DFT results

Calculations on substitutional F on the O site (F_O) in titanium pyroarsenate (TiAs2O7) (C2/c) (8f site at (0.11, 0.18, 0.13), most favorable growth conditions for the defect) with r2SCAN with HSE06 band edges yield a formation energy with the Fermi level at midgap of 0.24 eV.

Calculations on a Hf interstitial (Hf_i) in Y4Hf3O12 (P-1) (growth conditions giving the lowest defect formation energy) with r2SCAN with HSE06 band edges (remark: further charges may be stable) yield a formation energy with the Fermi level at midgap of -1.22 eV.

With r2SCAN with HSE06 band edges, we obtain for Zn on Mg's site in Mg3ZnS4 (P-43m) (in the growth that favours it most) a formation energy with the Fermi level at midgap of 0.00 eV.

With r2SCAN+rVV10 with HSE06 band edges, we obtain for substitutional In on the Cd site (In_Cd) in Cd3Te2Se (Cc) (Wyckoff 4a (0.0, 0.24, 0.52), at the chemical potential limit that most favors the defect) a formation energy with the Fermi level at midgap of -0.16 eV.

Calculations on substitutional La on the Ca site (La_Ca) in rock salt calcium selenide (growth conditions giving the lowest defect formation energy) with r2SCAN+rVV10 with HSE06 band edges yield a formation energy with the Fermi level at midgap of -0.62 eV.

With r2SCAN with HSE06 band edges, we obtain for an Ag-on-Zn antisite defect (Ag_Zn) in Ag2ZnIn2S5 (Cm) (growth conditions giving the lowest defect formation energy) a formation energy with the Fermi level at midgap of 0.13 eV.

With r2SCAN with HSE06 band edges, we obtain for substitutional Mg on the La site (Mg_La) in KNaLaNbO5 (P4/nmm) (growth conditions giving the lowest defect formation energy) (remark: further charges may be stable) a formation energy with the Fermi level at midgap of 1.63 eV.

Calculations on a N monovacancy (V_N) in thorium nitride iodide (ThNI) (P4/nmm) (growth conditions giving the lowest defect formation energy) with r2SCAN+rVV10 with HSE06 band edges (remark: further charges may be stable) yield a formation energy with the Fermi level at midgap of -0.88 eV.

With r2SCAN with HSE06 band edges, we obtain for an interstitial H atom (H_i) in tetragonal palladium(II) sulfide (growth conditions giving the lowest defect formation energy) a formation energy with the Fermi level at midgap of 0.57 eV.

Calculations on Sn on As's site in AuGeAs (C2) (in the growth that favours it most) with r2SCAN with HSE06 band edges yield a formation energy with the Fermi level at midgap of 0.62 eV.

With r2SCAN+rVV10 with HSE06 band edges, we obtain for substitutional La on the Hg site (La_Hg) in Hg2BeTe3 (Cmc21) (growth conditions giving the lowest defect formation energy) (remark: further charges may be stable) a formation energy with the Fermi level at midgap of 1.65 eV.

With r2SCAN with HSE06 band edges, we obtain for H on O's site in monoclinic ZrO2 (P21/c) (site 4e at 0.43 0.17 0.66, in the growth that favours it most) a formation energy with the Fermi level at midgap of -1.00 eV.

With r2SCAN with HSE06 band edges, we obtain for substitutional Pb on the Bi site (Pb_Bi) in CaBi2O4 (C2/m) (growth conditions giving the lowest defect formation energy) a formation energy with the Fermi level at midgap of 0.70 eV.

With r2SCAN with HSE06 band edges, we obtain for substitutional Se on the P site (Se_P) in BaGe2P2 (P42mc) (growth conditions giving the lowest defect formation energy) a formation energy with the Fermi level at midgap of 1.32 eV.

Calculations on a Ru monovacancy (V_Ru) in LiMg2RuH7 (P63/mmc) (Δμ from equilibrium with the host's decomposition products) with r2SCAN with HSE06 band edges (remark: further charges may be stable) yield a formation energy with the Fermi level at midgap of 2.04 eV.

With r2SCAN with HSE06 band edges, we obtain for Al on Zr's site in Ag2Zr(SeO3)2F2 (Cmce) (in equilibrium with the phases into which the crystal would decompose) (remark: further charges may be stable) a formation energy with the Fermi level at midgap of 1.75 eV.

With r2SCAN with HSE06 band edges, we obtain for interstitial H in Sn2O(SO4) (P-421c) (in the growth that favours it most) a formation energy with the Fermi level at midgap of 1.72 eV.

With r2SCAN+rVV10 with HSE06 band edges, we obtain for a Hg interstitial (Hg_i) in ordered Hg0.75Cd0.25S (I-42m) (growth conditions giving the lowest defect formation energy) (remark: further charges may be stable) a formation energy with the Fermi level at midgap of 0.64 eV.

With r2SCAN+rVV10 with HSE06 band edges, we obtain for substitutional Cl on the Se site (Cl_Se) in barium hexaselenohypodiphosphate (Ba2P2Se6) (P21/c) (4e (0.15, 0.2, 0.96), under optimal growth conditions for forming this defect) a formation energy with the Fermi level at midgap of 1.26 eV.

With r2SCAN+rVV10 with HSE06 band edges, we obtain for substitutional Cr on the Y site (Cr_Y) in Ba2YAlSe5 (P-1) (growth conditions giving the lowest defect formation energy) (remark: further charges may be stable) a formation energy with the Fermi level at midgap of 0.66 eV.

Calculations on substitutional vanadium on the Be site in ordered BeTe0.75Se0.25 (P-4m2) (at (0, 0.5, 0.61), Wyckoff 2g, synthesis conditions most conducive to this defect) with r2SCAN with HSE06 band edges yield a formation energy with the Fermi level at midgap of 1.18 eV.

Calculations on substitutional F on the Te site (F_Te) in ordered CuIn0.5Ga0.5TeSe (C2) (growth conditions giving the lowest defect formation energy) with r2SCAN+rVV10 with HSE06 band edges yield a formation energy with the Fermi level at midgap of 1.45 eV.

With r2SCAN+rVV10 with HSE06 band edges, we obtain for a Cd-on-Cu antisite defect (Cd_Cu) in CuCdAlTe3 (Cm) (growth conditions giving the lowest defect formation energy) a formation energy with the Fermi level at midgap of 0.66 eV.

Calculations on a Se-on-Si antisite defect (Se_Si) in silicon diselenide (SiSe2) (I-42d) (growth conditions giving the lowest defect formation energy) with r2SCAN+rVV10 with HSE06 band edges yield a formation energy with the Fermi level at midgap of 1.57 eV.

With r2SCAN with HSE06 band edges, we obtain for Sm on Ag's site in AgCuS (Pnma) (in the growth that favours it most) (remark: further charges may be stable) a formation energy with the Fermi level at midgap of 3.15 eV.

With r2SCAN with HSE06 band edges, we obtain for an interstitial H atom (H_i) in Nb2O2(SO4)3 (Pna21) (growth conditions giving the lowest defect formation energy) a formation energy with the Fermi level at midgap of -0.36 eV.

With r2SCAN with HSE06 band edges, we obtain for substitutional F on the O site (F_O) in wolframite-type indium vanadate (at (0.29, 0.4, 0.04), Wyckoff 4g, synthesis conditions most conducive to this defect) (remark: further charges may be stable) a formation energy with the Fermi level at midgap of -0.74 eV.

Calculations on a Ga monovacancy (V_Ga) in AgZn2GaSe4 (Pm) (growth conditions giving the lowest defect formation energy) with r2SCAN with HSE06 band edges (remark: further charges may be stable) yield a formation energy with the Fermi level at midgap of 0.61 eV.

With r2SCAN with HSE06 band edges, we obtain for I on Se's site in GeIrSe (P21) (site 2a at 0.15 0.75 0.62, in the growth that favours it most) (remark: further charges may be stable) a formation energy with the Fermi level at midgap of 2.02 eV.

With r2SCAN+rVV10 with HSE06 band edges, we obtain for substitutional Li on the Cd site (Li_Cd) in ordered Cd0.75Zn0.25Te (P-43m) (growth conditions giving the lowest defect formation energy) a formation energy with the Fermi level at midgap of 0.11 eV.

Calculations on Si on Ga's site in chalcopyrite CuGaTe2 (I-42d) (in the growth that favours it most) with r2SCAN+rVV10 with HSE06 band edges (remark: further charges may be stable) yield a formation energy with the Fermi level at midgap of 0.82 eV.

With r2SCAN with HSE06 band edges, we obtain for substitutional Li on the Sr site (Li_Sr) in SrMg3SiN4 (I41/a) (growth conditions giving the lowest defect formation energy) (remark: further charges may be stable) a formation energy with the Fermi level at midgap of 0.76 eV.